First-principles data

Task: estimate the r2SCAN+U result for orthorhombic Fe$_2$Cs$_2$P$_3$O$_8$F$_7$ [#41].
Answer: E$_{hull}$ 10 meV atom⁻¹ and density ρ 3.48 g/cc

Task: estimate the r2SCAN+U result for low-temperature clinopyroxene VLiSi$_2$O$_6$.
Answer: E$_{hull}$ 0.0 meV atom⁻¹ and density ρ 3.38 g/cc

Task: estimate the r2SCAN result for rhombohedral AlAcH$_6$ [#166].
Answer: E$_{hull}$ 0.0 meV atom⁻¹, cohesive energy (E$_{coh}$) 3.08 eV atom⁻¹, density ρ 5.11 g/cc and E$_{form}$ (SOC) -0.435 eV atom⁻¹

Task: estimate the r2SCAN+rVV10 result for Ca5Al2Bi6 [Pbam].
Answer: E$_{hull}$ 0.0 meV atom⁻¹, cohesive energy (E$_{coh}$) 3.37 eV atom⁻¹, density ρ 6.30 g/cc and E$_{form}$ (SOC) -0.742 eV atom⁻¹

Task: estimate the r2SCAN+rVV10 result for tetragonal AuRbSe$_2$ [#127].
Answer: E$_{hull}$ 0.0 meV atom⁻¹, cohesive energy (E$_{coh}$) 3.20 eV atom⁻¹, density ρ 6.34 g/cc and E$_{form}$ (SOC) -0.698 eV atom⁻¹

Q: What does r2SCAN+U give for monoclinic MnCo$_2$Na$_3$O$_6$ [#12]?
A: The E$_{hull}$ is 39 meV atom⁻¹ and the density ρ is 4.78 g/cc.

Task: estimate the r2SCAN+U+rVV10 result for Pb2MnBr6 [C2/m].
Answer: E$_{hull}$ 23 meV atom⁻¹, density ρ 5.87 g/cc and E$_{form}$ (SOC) -1.037 eV atom⁻¹

Q: What does r2SCAN+rVV10 give for triclinic TaI$_5$Cl$_6$ [#2]?
A: The E$_{hull}$ is 8 meV atom⁻¹, the cohesive energy (E$_{coh}$) is 2.82 eV atom⁻¹, the density ρ is 4.16 g/cc and the E$_{form}$ (SOC) is -0.866 eV atom⁻¹.

Q: What does r2SCAN+U give for monoclinic Ta$_2$Ce$_2$O$_7$Cl$_2$ [#12]?
A: The E$_{hull}$ is 0.0 meV atom⁻¹ and the density ρ is 7.05 g/cc.

In experiments on RhCa2H5 (fluorite-type metal lattice, Fm-3m), the density is 3.4 g/cm³.
Q: What does r2SCAN give for tetragonal RhCa$_2$H$_5$ [#107]?
A: The E$_{hull}$ is 0.0 meV atom⁻¹, the cohesive energy (E$_{coh}$) is 3.34 eV atom⁻¹ and the density ρ is 3.35 g/cc.

Q: What does r2SCAN+rVV10 give for Cs2Rb2BeAs2 [R-3m]?
A: The E$_{hull}$ is 2 meV atom⁻¹, the cohesive energy (E$_{coh}$) is 2.44 eV atom⁻¹ and the density ρ is 3.53 g/cc.

Task: estimate the r2SCAN result for InAl11O17 [P63/mmc].
Answer: E$_{hull}$ 38 meV atom⁻¹, cohesive energy (E$_{coh}$) 6.26 eV atom⁻¹ and density ρ 3.66 g/cc